Simulation summary

Calculations on In1 Ru3 Si2 [P4/mmm, no. 123] with HSE06 (remark: doubtful: it includes the strain energy of another functional's geometry) yield a formation energy of -0.62 eV per atom.
With r²SCAN, we obtain for Au4 Y1 Zn2 Zr1 [P4/mmm, no. 123] a mean Bader charge (Y) of 1.80 e, a mean Bader charge (Zr) of 1.81 e, a mean Bader charge (Au) of -1.07 e and a mean Bader charge (Zn) of 0.34 e.
Calculations on Co1 Fe8 O16 Zn3 [P-4m2, no. 115] with r2SCAN+U yield a bulk modulus of 184 GPa.
Calculations on a Cs vacancy defect (VCs) in CsOH·3H2O [P2_1/c, no. 14] with r2SCAN+rVV10 with HSE06 band edges (remark: further charges may be stable) yield a transition level above valence band (0/-1) of 2.39 eV and a transition level below conduction band (0/-1) of 4.12 eV.
Calculations on a Pr substitutional on Sc (PrSc) in S2 Sc2 Te1 [Immm, no. 71] (in the growth limit that most favours this defect) with r2SCAN+rVV10 with HSE06 band edges yield a formation energy with Fermi level in mid gap of 0.99 eV.
With r²SCAN, we obtain for C4 Ti7 V1 [R3m, no. 160] (remark: doubtful) a phonon-limited resistivity at 300 K of 56.9 μΩ cm.
Calculations on O1 S3 Sc8 Se4 [R-3m, no. 166] with r²SCAN yield a states at the Fermi level of 0.37 per eV per atom.
Calculations on holes in the valence band of ordered Cd0.5Zn0.5Te [P-4m2, no. 115] with r2SCAN with spin–orbit coupling yield a highest power factor over relaxation time (300 K) of 5.5 ×10¹⁰ W/(m K² s), a highest power factor over relaxation time (600 K) of 16 ×10¹⁰ W/(m K² s) and a highest power factor over relaxation time (900 K) of 31 ×10¹⁰ W/(m K² s).
Calculations on Cl6 Cr1 Ga1 In2 [R-3, no. 148] with r2SCAN+U+rVV10 yield an electron density of states mass of 5.3 m_e, an effective density of conduction states at 300 K of 3.1e+20 per cm³, a distance to the next conduction band of its spin of 0.02 eV, a hole mass of 2.0 m_e, a hole density of states mass of 2.2 m_e and an effective density of valence states at 300 K of 8.3e+19 per cm³.
Calculations on the As6 Ca5 Sn2(100) surface [Pbam, no. 55] with r²SCAN yield a surface ionization energy of 3.36 eV.
With r2SCAN-L, we obtain for LiYPtSi [F-43m] a formation energy of -0.78 eV per atom.
With r2SCAN+rVV10, we obtain for K2 S7 Sb4 [C2/c, no. 15] a formation energy of -0.67 eV per atom.